First-principles data

crystal  space group  method  result
Mg-Sc-Bi compound MgScBi  P4/nmm  GGA-PBEsol  volume of the unit cell 149.1 Å³; number of formula units Z 2
Ag4Sn3Se8  R-3m  MACE-MPA-0 (machine-learned potential)  volume of the unit cell (hexagonal axes) 1153 Å³; number of formula units Z 3